Computed values

Ba$_2$Ca$_2$BiAsO [I4mm] was studied in r2SCAN+rVV10, where its bulk-to-shear modulus ratio equals 1.52, its speed of sound (longitudinal) equals 3.99 km/s, its shear sound velocity equals 2.36 km/s, its mean sound speed equals 2.61 km/s, its Debye temperature θ$_D$ equals 254 K and its κ$_L$,min equals 0.52 W/(m K).

the Hf (10-10)/single-layer PtSe$_2$ junction was studied in r2SCAN+rVV10 with HSE06 band edges (remark: the sheet didn't stay whole; this method failed a lab check: a barrier's change between two contacts, against spectra), where its Φ$_{Bn}$ equals 1.679 eV and its Φ$_{Bp}$ equals 0.062 eV.

Within r²SCAN, ordered Hf$_{0.5}$Ti$_{1.5}$N [Amm2] is found to have a ρλ along the worst axis of 25.3 ×10⁻¹⁶ Ω m².

Ag$_3$InF$_8$ [P1] was studied in PBEsol+U, where its maximum thickness-shear electromechanical coupling coefficient k² equals 1.0 %, its highest e$_{31}$,f under substrate clamping equals 0.14 C m⁻² and its maximum harvesting FOM (e$_{31}$,f)²/(ε_0ε_r) equals 0.38 GPa.

Within r2SCAN+rVV10 shifted to the HSE06 gap, La$_2$Te$_2$S [Ibam] is found to have a long-wavelength refractive index of 2.77, an ε$_{inf}$ of 7.66, a 589 nm refractive index of 3.21, a long-wavelength birefringence of 0.125, a birefringence (λ = 589 nm) of 0.402 and a photon energy at which the direct absorption coefficient reaches 1 μm⁻¹ of 1.99 eV.

Within r2SCAN+rVV10 with HSE06 band edges, As (0001) on a ScN (100) substrate (remark: this method failed a lab check: a barrier's change between two metals on one substrate) is found to have a Φ$_{Bn}$ of 0.52 eV and a Φ$_{Bp}$ of 0.40 eV.

Within HSE06, Ra2La2Fe4O11 [Cmmm] is found to have a computed E$_g$ of 3.3 eV.

Cd$_3$S$_2$Se [Cmc2$_1$] was studied in GGA-PBEsol (remark: doubtful), where its average ε$_∞$ equals 6.736 and its orientationally averaged refractive index in the long-wavelength limit equals 2.595.

WRhPt$_4$ [Pmmm] was studied in r²SCAN, where its magnetization equals 0.18 T and its electron spin polarisation at ε$_F$ equals -3 %.

Within r2SCAN with HSE06 band edges, Sb on Te's site in Ba3Te2O9 [P63/mmc] is found to have a 0–0 transition energy for electron capture starting from charge state 0 of 3.18 eV, a lattice reorganization energy λ (e⁻ capture, initial q = 0) of 1.18 eV, an average phonon energy for electron capture in charge state 0 of 48 meV, a lower bound on the Huang–Rhys factor S for electron capture in charge state 0 of 24.7, a classical barrier for nonradiative electron capture in the 0 charge state of 0.85 eV and a peak photon energy emitted if electron capture by the 0 charge state is radiative of 2.00 eV.

Within HSE06 with spin–orbit coupling, Hg2GeSe4 [I-4] is found to have a 600 K thermoelectric power (TEP) without doping of -696 μV/K and a 900 K thermoelectric power (TEP) without doping of -462 μV/K.

Within HSE06 with spin–orbit coupling, electrons in Sr2Nb2O7 [Cmc21] is found to have a Seebeck coefficient at 300 K and a carrier concentration of 1e+18 cm⁻³ of -536 μV/K, a Seebeck coefficient at 300 K and a carrier concentration of 1e+19 cm⁻³ of -339 μV/K, a Seebeck coefficient at 300 K and a carrier concentration of 1e+20 cm⁻³ of -155 μV/K and a Seebeck coefficient at 300 K and a carrier concentration of 1e+21 cm⁻³ of -62 μV/K.

Ni$_5$MgAs [P4/mmm] was studied in PBEsol+DMFT, where its largest long-lived d-shell local moment in the paramagnetic state equals 0.175 μB, its largest instantaneous d-shell magnetic moment equals 0.967 μB and its m*/m$_{band}$ equals 1.581.

Zr$_3$TiNi$_4$In$_2$Sb$_2$ [C2] was studied in r²SCAN, where its E$_f$ equals -0.7 eV per atom.

EuCd [Pnma] was studied in GGA-PBEsol, where its volume equals 30 Å³ per atom.

The (100) surface of Bi$_2$S$_2$Se [Immm] (12.2 Å film) was studied in HISS, where its surface ionization energy equals 5.8 eV.